compound  symmetry  theory  mean distance from S to its 4 nearest neighbours [Å]
CdHg2ZnTe2S2  Amm2  r²SCAN  2.556